First-principles data

PET-MAD-S 1.6 (machine-learned potential) predicts that zinc-blende ZnSe (+2% biaxial strain in the (110) plane) has an energy relative to the unstrained cell of 6.785 meV/atom and a mean in-plane stress, positive in tension of 2.316 GPa.
GGA-PBE predicts that Ga$_2$AsBi (P$\bar{4}$m2) (-1.5% biaxial strain in the (110) plane) has an energy relative to the unstrained cell of 2.916 meV/atom and a mean in-plane stress, positive in tension of -1.070 GPa.
r2SCAN meta-GGA predicts that wurtzite beryllia (P6$_3$mc) (-1.5% biaxial strain in the (0001) plane) has an energy relative to the unstrained cell of 5.847 meV/atom and a mean in-plane stress, positive in tension of -8.815 GPa.
PET-OMat-S+D3(BJ) (machine-learned potential) gives low quartz (silicon dioxide) (+1% biaxial strain in the (0001) plane) an energy relative to the unstrained cell of 0.716 meV/atom and a mean in-plane stress, positive in tension of 0.906 GPa.